| compound | symmetry | system | theory | remark | result |
|---|---|---|---|---|---|
| ZrAgIn | P63/mmc | - | PBEsol | - | min. optical phonon freq. at Γ (imag. as negative) 60.56 1/cm |
| Ti2Ga | Cmcm, No. 63 | (001) slab, 6.8 Å thick film | LDA | - | DOS within ~0.2 eV of EF 1.524 states/eV per atom |
| Ba2TiS2Te2 | I4/mmm | on the lattice of Ba2ZrS2Te2 | r2SCAN | - | mean nearest-neighbour distance 2.856 Å; average Ti-site bond length (4 nearest neighbors) 2.524 Å |
| Sn2Pt2SSe7 | Cm, No. 8 | 2D sheet, layer count 2 | r²SCAN+rVV10 | - | effective mass of electrons 0.61 m_e |
| amorphous Ga0.3Ge0.38Te0.32 | - | - | r²SCAN+rVV10 | a learned potential made the glass; its conductivities tend to be high | minimum thermal conductivity at room temperature (Cahill-Pohl model) 0.43 W m-1 K-1; high-temperature minimum thermal conductivity (Cahill model) 0.45 W m-1 K-1; longitudinal wave velocity 3.42 km s⁻¹; transverse sound velocity vt 1.97 km s⁻¹ |
| VO2(A) | P4/ncc, No. 130 | - | r²SCAN+U | - | net spin moment 0.00 μB per atom |
| Mg2Ni3Al | P63/mmc, No. 194 | - | r2SCAN | - | avg. Bader vol. (Mg) 5.7 Å³; avg. Bader vol. (Ni) 20.2 Å³; avg. Bader vol. (Al) 8.9 Å³ |
| Al5PAs2Sb2 | I-4m2 | - | M11-L | - | effective mass of electrons 0.28 m_e |
| CsCl-type LuPd | - | - | r2SCAN | - | absorptive part of the interband relative permittivity at 3 eV 4.8; absorptive part of the interband relative permittivity at 5 eV 9.5 |
| La5Si3–Si (111) interface, with segregated Sn | - | - | r2SCAN | - | interfacial energy σ -0.17 J/m^2 |
| ZnScCrS4 | Imma, No. 74 | temperature: 300 K | r2SCAN | - | a-axis phonon thermal conductivity κph 11 W m-1 K-1; lattice thermal conductivity κl in the b direction 12 W m-1 K-1; lattice thermal conductivity κl in the c direction 12 W m-1 K-1 |
| CeCoH6 | R-3m, No. 166 | - | HSE06 | - | calculated bandgap 2.35 eV |
| Sr3SbBO3 | P63/mmc | - | diffusion Monte Carlo on cohesion (with LDA's fixed nodes) | - | E_coh (DMC) 5.32 eV/atom |
| TaVMo3 | Cmcm, No. 63 | - | r2SCAN | - | σ_abs/V for a small spherical nanoparticle in water at λ = 400–700 nm 10 μm²/μm³; σ_abs/V for a small spherical nanoparticle in water at λ = 700–1350 nm 3.8 μm²/μm³ |
| Hf3NbCo8 | R3m, No. 160 | - | r2SCAN | - | total spin magnetic moment with spin-orbit coupling 9.05 μB per formula unit |
| V2FeNiIr2Al2 | P-4m2, No. 115 | - | r2SCAN | - | enthalpy of formation -0.59 eV/atom |
| InAl2Sb3 | Cc, No. 9 | point defect C(Sb), Wyckoff position 4a at (0.13, 0.26, 0.87), chemical potentials most favourable to the defect | r²SCAN+rVV10 with HSE06 band edges | - | formation energy (charge 0, Fermi level at VBM) 2.52 eV; formation energy (charge -1, Fermi level at VBM) 2.55 eV |
| LaNiAl2 | Cmcm | - | r2SCAN | - | unscreened free-electron (Drude) plasma energy 3.69 eV; minimum principal-axis bare plasma energy ħω_p,min 3.35 eV; first (lowest) plasmon energy 13.49 eV; Q_LSP (−ε′/ε″) at 633 nm 0.13; percentage of solar radiation absorbed by an opaque slab 43 %; visible light transmission (VLT) through a 10 nm film 26 % |
| Ba3SrPt3 | R-3, No. 148 | - | r2SCAN | - | DOS within ~0.4 eV of EF 0.490 states/eV per atom |
| ZrIr2Ga | I4/mmm, No. 139 | - | PET-OMat-S (machine-learned potential) | - | min. optical phonon freq. at Γ (imag. as negative) 116.8 1/cm |
| HfP2S6 | Fdd2 | O on S's site, site 16b at 0.01 0.27 0.33, in the growth that favours it most | r²SCAN+rVV10 with HSE06 band edges | - | formation energy (charge 0, Fermi level at VBM) 0.29 eV; formation energy (charge -2, Fermi level at VBM) 6.89 eV |
| P63/mmc WSe2(0001) on P63/mmc SrAgP(0001) | - | - | r²SCAN+rVV10 with HSE06 band edges | - | VBO (WSe2 relative to SrAgP) -1.28 eV; CBO (WSe2 relative to SrAgP) -0.808 eV |
| Zr2FeSi | Amm2 | - | r2SCAN | - | plasma frequency 2.08 eV; root-mean-square Fermi velocity 2.35 ×10⁵ m/s; interconnect figure of merit ρλ 28.7 ×10⁻¹⁶ Ω m²; ħω_p,min 1.31 eV; ωp,max 2.64 eV; resistivity–mean free path product along the best axis 18.6 ×10⁻¹⁶ Ω m² |
| MoCo10B3 | Fm-3m, No. 225 | - | r2SCAN | - | Mo 4d PDOS at EF (states/eV/Mo atom) 0.31; Co 3d PDOS at EF (states/eV/Co atom) 0.63; B 2p PDOS at EF (states/eV/B atom) 0.080 |